Calculated properties

When Ba₂SnGeO₆ (P2₁) is calculated with MACE-MPA-0 (machine-learned potential), the cell volume is 369.8 Å³ and the number of formula units Z is 2.
We ran PET-MAD-S 1.6+D3(BJ) (machine-learned potential) on AgAlTeSe (I2₁2₁2₁) and found that its cell volume (Z = 4) is 432.6 Å³.
We ran r2SCAN meta-GGA on AuGeNbO5 (P21) and found that its cell volume is 380.2 Å³ and its number of formula units Z is 4.
We ran DFT (PBE) on Eu3Ga2As4 (C2/c) and found that its cell volume is 935.3 Å³ and its number of atoms in the cell is 36.
When Sr₂Zn₃NiSi₄N₂ (C222) is calculated with r2SCAN meta-GGA, the cell volume is 389.2 Å³ and the number of formula units Z is 2.
When AgPt₄Zn₃ (I4/mmm) is calculated with MACE-MPA-0 (machine-learned potential), the cell volume is 242.2 Å³ and the number of formula units Z is 2.
We ran DFT (PBEsol) on WMoN2 (Imm2) and found that its cell volume is 80.41 Å³ and its number of atoms in the cell is 8.
When Ta₂TiSiC₄ (P3m1) is calculated with N12, the cell volume (8 atoms) is 99.29 Å³.
We ran HSE06 hybrid DFT on monoclinic WO3 (P21/c) (remark: doubtful) and found that its cell volume (32 atoms) is 441.4 Å³.
We ran DFT-LDA on calcium silicon nitride (I4̄2d) and found that its cell volume (Z = 4) is 185.7 Å³.
When Hf₂N₂Se (P6₃/mmc) is calculated with r2SCAN meta-GGA, the cell volume is 149.3 Å³ and the number of atoms in the cell is 10.
When SnPb3Te4 (Pm-3m) is calculated with PET-OMAD-S (machine-learned potential), the cell volume (8 atoms) is 263.0 Å³.
When B₄P₃N (Imm2) is calculated with rVV10, the cell volume (Z = 2) is 238.6 Å³.
When Zn₃PCl₃ (Pm) is calculated with BEEF-vdW, the cell volume (Z = 1) is 178.1 Å³.
When HfPtSe₄ (P2/m) is calculated with SevenNet-0+D3(BJ) (machine-learned potential), the cell volume (Z = 1) is 130.1 Å³.
We ran r2SCAN0 on RbLiCl2 (Cmcm) and found that its cell volume (16 atoms) is 424.8 Å³.
We ran SOGGA on TiTaNbRu₃ (P3m1) and found that its cell volume is 89.62 Å³ and its number of atoms in the cell is 6.
We ran DFT-LDA on GST124 (R3m) and found that its cell volume (hexagonal axes, Z = 3) is 635.9 Å³ and its volume per atom is 30.28 Å³.
When CsTi₉N₁₂ (C2/m) is calculated with r2SCAN meta-GGA, the cell volume (Z = 2) is 583.0 Å³.
We ran DFT (PBEsol) on Fe₆Cu₃PdMn₂ (P4/mmm) (remark: doubtful) and found that its cell volume (12 atoms) is 135.7 Å³ and its volume per atom is 11.31 Å³.
We ran SevenNet-l3i5+D3(BJ) (machine-learned potential) on Zr2Sn3S2Se8 (P3m1) and found that its cell volume is 375.0 Å³ and its number of formula units Z is 1.
We ran r2SCAN meta-GGA on Mg7(HPO4)4(PO4)2 (P-1) and found that its cell volume is 416.2 Å³ and its number of formula units Z is 1.
We ran DFT (PBEsol) on rock-salt thorium monophosphide and found that its cell volume is 195.2 Å³ and its number of formula units Z is 4.
We ran r2SCAN meta-GGA on Na₃CmV₂O₈ (P2₁/c) and found that its cell volume is 393.1 Å³ and its number of atoms in the cell is 28.